First-principles data

MnCo2Ni12 in C2/m by MEAM (force field) → G_Hill 87.79 GPa, VRH Young's modulus 228.4 GPa, maximum zone-centre vibrational frequency of the computational cell 299.6 1/cm, formation energy referenced to the R-3m phases of CoNi4 and MnNi4 -9.404 meV per atom, Voigt-Reuss-Hill Poisson ratio ν_VRH 0.301, longitudinal sound speed in the polycrystalline material 5.909 km/s
Sr3Pt2Sn3 in C2/m by DFT-r2SCAN → ε_2^inter(0.5 eV) 50, ε_2^inter(0.75 eV) 43, ε_2^inter(1 eV) 31, ε_2^inter(1.25 eV) 25, ε_2^inter(1.5 eV) 20, ε_2^inter(2 eV) 12
HoP3O9 in Cc by r2SCAN shifted to the HSE06 gap → refractive index n_b at 589 nm 1.56, refractive index at 589 nm nearly normal to the ab plane 1.56, RI at 589 nm (vibration direction 6° from a) 1.57
CuGaTiSe3 in Cmcm by DFT-r2SCAN (remark: has imaginary modes; may be too low, without LO-TO splitting) → upper limit of the phonon spectrum 284 1/cm
YGa–AlN(0001) interface by DFT-r2SCAN → energy per unit interface area 1.76 J/m²
Si5C in Imm2 by DFT-r2SCAN → density of states within about 0.4 eV of the Fermi energy 0.053 states/eV per atom
tetragonal ZnGa2Te4(100) on a tetragonal AgGaS2(101) substrate by r2SCAN+rVV10 → interfacial work of separation 0.34 J/m², shortest nearest-neighbor distance across the interface 2.79 Å, interface dipole barrier -0.68 eV
Sr2MgBi2 in Cmc21, T/K = 300 by r2SCAN+rVV10 → κ_lat 1.5 W m-1 K-1, lattice contribution to thermal conductivity in the isotopically pure limit 1.5 W m-1 K-1, lattice thermal conductivity including grain-boundary scattering (100 nm grains) 1.1 W m-1 K-1, lattice component of thermal diffusivity 1.4 mm²/s, heat capacity at constant volume (C_v) 1.14 MJ/(m³ K), heat-capacity-weighted anharmonic phonon linewidth as a percentage of frequency 1.9
BiTlF6 in R-3 by DFT-PBEsol → total (electronic + ionic) dielectric constant 9.5
Y3Au3Sb4 in I-43d, Sn_Sb by r2SCAN with HSE06 band edges (remark: further charges may be stable) → number of unpaired spins in charge state +2 1, number of unpaired spins in charge state 0 1, number of unpaired spins in charge state -1 0.00
La3Ag3Ga8 in Immm by DFT-r2SCAN → unscreened plasma energy of the conduction electrons 2.77 eV, minimum unscreened ħω_p over polarizations 2.15 eV, lowest plasmon energy 13.25 eV, percentage of solar radiation absorbed by an opaque slab 39 %, VLT (10 nm film) 15 %, width of the energy range where the principal components of Re ε differ in sign 0.00 eV
α-Pt2Si(101) on a rhombohedral AlF3(01-12) substrate by r2SCAN+rVV10 (remark: this method failed a lab check: work of separation) → interfacial work of separation 0.315 J/m²
HfV2H4 in I41/a by DFT-r2SCAN → mean Bader basin volume V_Bader of Hf 12.6 Å^3, mean Bader basin volume V_Bader of V 11.8 Å^3, mean Bader basin volume V_Bader of H 5.1 Å^3
Ba3AgAu2 in Cmmm by DFT-r2SCAN → elastic stiffness constant C44 12.7 GPa, elastic stiffness constant C55 12.6 GPa, elastic stiffness constant C66 14.7 GPa
K2NiF4-type Ba2ZrO4, at a pressure of 12 GPa by DFT-PBEsol → lowest optical phonon frequency at Γ (imaginary shown as negative) 101.9 1/cm, average high-frequency dielectric constant 4.652, directionally averaged long-wavelength refractive index 2.157, n_e − n_o 0.052
MnFe14Al in Cmmm by DFT-r2SCAN → modulus of rigidity 62 GPa